Simulation summary

Within DFT (r2SCAN), MnIr$_7$ (space group I4/mmm) is found to have a magnetic moment of 0.00 μB per formula unit. Within DFT (r2SCAN), CaSc$_5$Pd$_6$ (space group P4/mmm) is found to have a net moment of 0.00 μB/formula unit. MgZrN$_2$ (space group R$\bar{3}$m) was studied in DFT (r2SCAN), where its total magnetic moment per formula unit equals 0.00 μB. FeCo$_4$Ga$_3$ (space group P4/mmm) was studied in DFT (LDA) (remark: other calculations of this phase find no net moment), where its total spin moment equals 5.09 μB/formula unit.